First-principles data

Crystal & Functional & Unit cell volume [Å³] & Number of formula units Z \\
\hline
cubic SbRb$_{3}$ & SevenNet-l3i5 (machine-learned potential) & 713.3 & 4 \\